{"compound": "Na5ReO6", "space_group": "C2/m", "method": "r2SCAN meta-GGA", "Cv (T = 50 K) [J/(mol K)]": 34, "Cv (T = 100 K) [J/(mol K)]": 100, "Cv (T = 200 K) [J/(mol K)]": 193, "Cv (T = 298 K) [J/(mol K)]": 238, "Cv (T = 600 K) [J/(mol K)]": 281, "Cv (T = 1000 K) [J/(mol K)]": 293}
{"compound": "K2Na3P3O10", "space_group": "C2/c", "method": "r2SCAN meta-GGA", "Cv (T = 50 K) [J/(mol K)]": 72, "Cv (T = 100 K) [J/(mol K)]": 167, "Cv (T = 200 K) [J/(mol K)]": 265, "Cv (T = 298 K) [J/(mol K)]": 319, "Cv (T = 600 K) [J/(mol K)]": 396, "Cv (T = 1000 K) [J/(mol K)]": 427}
{"compound": "SrSbF7", "space_group": "P-1", "method": "r2SCAN meta-GGA", "Cv (T = 50 K) [J/(mol K)]": 48.6, "Cv (T = 100 K) [J/(mol K)]": 102.6, "Cv (T = 200 K) [J/(mol K)]": 159.3, "Cv (T = 298 K) [J/(mol K)]": 186.3, "Cv (T = 600 K) [J/(mol K)]": 212.4, "Cv (T = 1000 K) [J/(mol K)]": 219.6}
{"compound": "Co5MnSe8", "space_group": "F-43m", "method": "r2SCAN meta-GGA", "Cv (T = 50 K) [J/(mol K)]": 69, "Cv (T = 100 K) [J/(mol K)]": 192, "Cv (T = 200 K) [J/(mol K)]": 294, "Cv (T = 298 K) [J/(mol K)]": 322, "Cv (T = 600 K) [J/(mol K)]": 342, "Cv (T = 1000 K) [J/(mol K)]": 347}
{"compound": "Cs4Mn3Cl10", "space_group": "I4/mmm", "method": "r2SCAN+U+rVV10", "Cv (T = 50 K) [J/(mol K)]": 189, "Cv (T = 100 K) [J/(mol K)]": 321, "Cv (T = 200 K) [J/(mol K)]": 391, "Cv (T = 298 K) [J/(mol K)]": 408, "Cv (T = 600 K) [J/(mol K)]": 420, "Cv (T = 1000 K) [J/(mol K)]": 423}
{"compound": "Ag2ScAlSe4", "space_group": "Pmn21", "method": "r2SCAN+rVV10", "Cv (T = 50 K) [J/(mol K)]": 81.6, "Cv (T = 100 K) [J/(mol K)]": 133.6, "Cv (T = 200 K) [J/(mol K)]": 174.4, "Cv (T = 298 K) [J/(mol K)]": 187.2, "Cv (T = 600 K) [J/(mol K)]": 196.0, "Cv (T = 1000 K) [J/(mol K)]": 198.4}
{"compound": "CrAu4", "space_group": "I4/m", "method": "r2SCAN meta-GGA", "Cv (T = 50 K) [J/(mol K)]": 66.0, "Cv (T = 100 K) [J/(mol K)]": 102.0, "Cv (T = 200 K) [J/(mol K)]": 118.0, "Cv (T = 298 K) [J/(mol K)]": 121.5, "Cv (T = 600 K) [J/(mol K)]": 124.0, "Cv (T = 1000 K) [J/(mol K)]": 124.5}
{"compound": "Ca2MgPtO6", "space_group": "P21/c", "method": "r2SCAN meta-GGA", "Cv (T = 50 K) [J/(mol K)]": 24, "Cv (T = 100 K) [J/(mol K)]": 77, "Cv (T = 200 K) [J/(mol K)]": 157, "Cv (T = 298 K) [J/(mol K)]": 196, "Cv (T = 600 K) [J/(mol K)]": 233, "Cv (T = 1000 K) [J/(mol K)]": 243}
{"compound": "BaCa(CO3)2", "space_group": "P21/m", "method": "r2SCAN meta-GGA", "Cv (T = 50 K) [J/(mol K)]": 39, "Cv (T = 100 K) [J/(mol K)]": 90, "Cv (T = 200 K) [J/(mol K)]": 136, "Cv (T = 298 K) [J/(mol K)]": 162, "Cv (T = 600 K) [J/(mol K)]": 208, "Cv (T = 1000 K) [J/(mol K)]": 231}
{"compound": "cerium oxychloride (CeOCl)", "space_group": "P4/nmm", "method": "r2SCAN+U", "Cv (T = 50 K) [J/(mol K)]": 17.1, "Cv (T = 100 K) [J/(mol K)]": 39.3, "Cv (T = 200 K) [J/(mol K)]": 59.1, "Cv (T = 298 K) [J/(mol K)]": 66.6, "Cv (T = 600 K) [J/(mol K)]": 72.6, "Cv (T = 1000 K) [J/(mol K)]": 74.1}
{"compound": "ZrNiBi", "space_group": "F-43m", "method": "r2SCAN meta-GGA", "Cv (T = 50 K) [J/(mol K)]": 30.0, "Cv (T = 100 K) [J/(mol K)]": 55.8, "Cv (T = 200 K) [J/(mol K)]": 69.0, "Cv (T = 298 K) [J/(mol K)]": 72.3, "Cv (T = 600 K) [J/(mol K)]": 74.1, "Cv (T = 1000 K) [J/(mol K)]": 74.7}
{"compound": "AgCr(PO4)2", "space_group": "P-1", "method": "r2SCAN+U", "Cv (T = 50 K) [J/(mol K)]": 29, "Cv (T = 100 K) [J/(mol K)]": 77, "Cv (T = 200 K) [J/(mol K)]": 152, "Cv (T = 298 K) [J/(mol K)]": 198, "Cv (T = 600 K) [J/(mol K)]": 262, "Cv (T = 1000 K) [J/(mol K)]": 284}
{"compound": "C2H2N8O3Pb", "space_group": "C2/c", "method": "r2SCAN+rVV10", "Cv (T = 50 K) [J/(mol K)]": 51, "Cv (T = 100 K) [J/(mol K)]": 98, "Cv (T = 200 K) [J/(mol K)]": 157, "Cv (T = 298 K) [J/(mol K)]": 205, "Cv (T = 600 K) [J/(mol K)]": 298, "Cv (T = 1000 K) [J/(mol K)]": 347}
{"compound": "YMgRh4In2", "space_group": "P4/mmm", "method": "r2SCAN meta-GGA", "Cv (T = 50 K) [J/(mol K)]": 57.6, "Cv (T = 100 K) [J/(mol K)]": 132.0, "Cv (T = 200 K) [J/(mol K)]": 177.6, "Cv (T = 298 K) [J/(mol K)]": 188.8, "Cv (T = 600 K) [J/(mol K)]": 196.8, "Cv (T = 1000 K) [J/(mol K)]": 198.4}
{"compound": "Fe5B3", "space_group": "I4/mcm", "method": "r2SCAN meta-GGA", "Cv (T = 50 K) [J/(mol K)]": 11.2, "Cv (T = 100 K) [J/(mol K)]": 56.0, "Cv (T = 200 K) [J/(mol K)]": 123.2, "Cv (T = 298 K) [J/(mol K)]": 155.2, "Cv (T = 600 K) [J/(mol K)]": 186.4, "Cv (T = 1000 K) [J/(mol K)]": 194.4}
{"compound": "monoclinic cobalt monogermanide (CoGe)", "method": "r2SCAN meta-GGA", "Cv (T = 50 K) [J/(mol K)]": 9.8, "Cv (T = 100 K) [J/(mol K)]": 27.4, "Cv (T = 200 K) [J/(mol K)]": 41.8, "Cv (T = 298 K) [J/(mol K)]": 46.0, "Cv (T = 600 K) [J/(mol K)]": 48.8, "Cv (T = 1000 K) [J/(mol K)]": 49.6}
{"compound": "Na3Ba2B6O12F", "space_group": "P63/m", "method": "r2SCAN meta-GGA", "Cv (T = 50 K) [J/(mol K)]": 84, "Cv (T = 100 K) [J/(mol K)]": 194, "Cv (T = 200 K) [J/(mol K)]": 314, "Cv (T = 298 K) [J/(mol K)]": 386, "Cv (T = 600 K) [J/(mol K)]": 502, "Cv (T = 1000 K) [J/(mol K)]": 557}
{"compound": "Ca3Cu2Zn2P4", "space_group": "P-3m1", "method": "r2SCAN meta-GGA", "Cv (T = 50 K) [J/(mol K)]": 58, "Cv (T = 100 K) [J/(mol K)]": 152, "Cv (T = 200 K) [J/(mol K)]": 229, "Cv (T = 298 K) [J/(mol K)]": 252, "Cv (T = 600 K) [J/(mol K)]": 268, "Cv (T = 1000 K) [J/(mol K)]": 272}
{"compound": "K4OBr2", "space_group": "I4/mmm", "method": "r2SCAN+rVV10", "Cv (T = 50 K) [J/(mol K)]": 91.0, "Cv (T = 100 K) [J/(mol K)]": 133.7, "Cv (T = 200 K) [J/(mol K)]": 159.6, "Cv (T = 298 K) [J/(mol K)]": 167.3, "Cv (T = 600 K) [J/(mol K)]": 172.9, "Cv (T = 1000 K) [J/(mol K)]": 173.6}
{"compound": "CaB4S7", "space_group": "Pmn21", "method": "r2SCAN meta-GGA", "Cv (T = 50 K) [J/(mol K)]": 31, "Cv (T = 100 K) [J/(mol K)]": 88, "Cv (T = 200 K) [J/(mol K)]": 170, "Cv (T = 298 K) [J/(mol K)]": 220, "Cv (T = 600 K) [J/(mol K)]": 274, "Cv (T = 1000 K) [J/(mol K)]": 289}
{"compound": "iron(II) dihydrogen pyrophosphate (FeH2P2O7)", "space_group": "C2/c", "method": "r2SCAN+U", "Cv (T = 50 K) [J/(mol K)]": 26, "Cv (T = 100 K) [J/(mol K)]": 71, "Cv (T = 200 K) [J/(mol K)]": 128, "Cv (T = 298 K) [J/(mol K)]": 168, "Cv (T = 600 K) [J/(mol K)]": 234, "Cv (T = 1000 K) [J/(mol K)]": 266}
{"compound": "melilite-type Sr2CoGe2O7", "method": "r2SCAN+U", "Cv (T = 50 K) [J/(mol K)]": 54, "Cv (T = 100 K) [J/(mol K)]": 119, "Cv (T = 200 K) [J/(mol K)]": 192, "Cv (T = 298 K) [J/(mol K)]": 232, "Cv (T = 600 K) [J/(mol K)]": 277, "Cv (T = 1000 K) [J/(mol K)]": 290}
{"compound": "K3BiSe3", "space_group": "P213", "method": "r2SCAN+rVV10", "Cv (T = 50 K) [J/(mol K)]": 88.9, "Cv (T = 100 K) [J/(mol K)]": 140.7, "Cv (T = 200 K) [J/(mol K)]": 164.5, "Cv (T = 298 K) [J/(mol K)]": 170.1, "Cv (T = 600 K) [J/(mol K)]": 173.6, "Cv (T = 1000 K) [J/(mol K)]": 174.3}
{"compound": "CaAuAs", "space_group": "P63/mmc", "method": "r2SCAN meta-GGA", "Cv (T = 50 K) [J/(mol K)]": 34.2, "Cv (T = 100 K) [J/(mol K)]": 57.0, "Cv (T = 200 K) [J/(mol K)]": 69.3, "Cv (T = 298 K) [J/(mol K)]": 72.3, "Cv (T = 600 K) [J/(mol K)]": 74.1, "Cv (T = 1000 K) [J/(mol K)]": 74.7}